First-principles data

HSE06 run on SnScRbCl6 (space group P312) finished: theoretical band-gap energy = 4.20 eV
r²SCAN+rVV10 run on Au2BaF12 (space group P-4m2) finished: 1L electron affinity = 7.74 eV, layer thickness z_max − z_min from atomic coordinates = 7.88 Å, monolayer strain on release from the crystal = -7.2 %, basal spacing of the crystal = 6.51 Å, shortest interlayer contact = 2.69 Å
r2SCAN run on NiSn2 (space group Fm-3m) finished: stiffness coefficient c11 = 160 GPa, stiffness coefficient c12 = 61.8 GPa, stiffness coefficient c44 = 32.1 GPa
HSE06 run on C24H22Na2O12P4 (space group P-1), (010) surface plane, top layer O (out of CO), then H, from the bulk band edges finished: E_vac − E_VBM = 7.21 eV
r2SCAN run on CuBiSeTe (space group R-3m) finished: hole eff. mass (directional harmonic avg.) = 0.262 m₀
PBEsol run on ZnHgCdTe3 (space group P3m1), (11-20) surface plane, 6.7 Å film finished: E_vac − E_VBM = 5.14 eV
r²SCAN+U+rVV10 run on FeCo9O20 (space group P-1) finished: EFG V_zz (Fe) = 4.86 ×10²¹ V/m², η of the EFG at Fe = 0.38
r2SCAN run on TiO2, nitrogen–vacancy pair moving on the oxygen sublattice, anatase, q = +1 (remark: The lowest form's or the saddle's largest moves, in the smaller cell and then in HSE06, add up to over 0.8 Å, so HSE06's value is less sure; this method missed its lab check) finished: activation energy for migration along [0 1 0] = 1.70 eV
r²SCAN+rVV10 run on Y-ended YB2(11−21) (aluminium diboride type)–V(110) interface (remark: this method failed its lab check) finished: work of separation = 2.86 J/m2, adhesion work (no more than twice the surface energy of the metal) = 2.86 J/m2, contact angle = 91 °
r²SCAN+rVV10 run on cubic AlAs(110)/cubic Ge(110) interface finished: work of separation = 2.11 J/m2, distance between the closest film and substrate atoms = 2.47 Å, interfacial dipole = -0.29 eV
HSE06 run on CoTlCsBr4 (space group P2_1/m) finished: theoretical band-gap energy = 3.65 eV
LDA run on In2LuAlSe2S4 (space group P1) finished: theoretical band-gap energy = 1.00 eV